First-principles data

monoclinic CrXeF6 (P21/c) / r2SCAN+rVV10 / density: 3.79 g/cm³ / energy above competing phases: 3 meV/atom / cohesive energy: 3.10 eV/atom
rock-salt LaSb (Fm-3m) / r2SCAN+rVV10 / states at Fermi level with spin-orbit coupling: 0.10 per eV per atom
tetragonal MgScRhPt intermetallic (P42/mmc) / DFT (r2SCAN) (remark: doubtful) / energy relative to the F-43m order: -13.64 meV/atom
orthorhombic Sr4InSn3 intermetallic (Pmm2) / DFT (r2SCAN) / colour CIELAB (L*): 74 / colour CIELAB (a*): -3 / colour CIELAB (b*): 1 / colour CIELAB (C*): 3
rocksalt CaO, Li_{Ca} center / r2SCAN with HSE06 band edges (remark: further charges may be stable) / emission width at 300 K (electron capture at charge 0): 0.58 eV
rhombohedral RbHS (R3m), (11-20)-oriented surface, 7.7 Å thick film / DFT (r2SCAN) / calculated smallest direct gap: 3.459 eV
orthorhombic samarium zirconium sulfide (Sm2ZrS5) (Pnma), for T = 300 K / DFT (r2SCAN) / lattice thermal conductivity (a): 2.3 W/(m K) / lattice thermal conductivity (b): 3.5 W/(m K) / lattice thermal conductivity (c): 3.0 W/(m K)
rhombohedral yttrium rhodium hydride (YRh3H6) (R32) / DFT (r2SCAN) / mean Bader charge (Y): 1.89 e / mean Bader charge (Rh): -0.12 e / mean Bader charge (H): -0.25 e